First-principles data

With r²SCAN+rVV10, we obtain for LiLa(CO3)2 (space group C2/c) a volume of 11 Å³/atom.
With r²SCAN+U, we obtain for MgMnP2O7 (space group P-1) a volume of 11 Å³/atom.